Calculated properties

- monoclinic BiNaO2 in #15: DFT (r2SCAN) total spin moment 0.00 μB per formula unit
- Sr2MnCd2As2O2 in I4/mmm: DFT (r2SCAN) magnetic moment 0.00 μB/formula unit
- orthorhombic CoLaNi4 in #65: DFT (r2SCAN) total magnetic moment per formula unit 3.10 μB
- Sc8Ag2In in C2/m: DFT (r2SCAN) magnetic moment per formula unit 0.00 μB